CuCrF6 in P-1 / r2SCAN+U / mean Bader atomic volume of copper: 8.7 Å^3 / mean Bader atomic volume of chromium: 6.4 Å^3 / mean Bader atomic volume of fluorine: 13.1 Å^3